Simulation summary

crystal & symmetry & theory & electronic heat capacity coefficient γ [mJ/(mol K²)] \\
\hline
PbNiIrCd & F$\bar{4}$3m & PBEsol+DMFT & 9.432 \\
Sn$_{3}$Cu$_{7}$Ni$_{2}$ & Imm2 & PBEsol+DMFT & 11.40 \\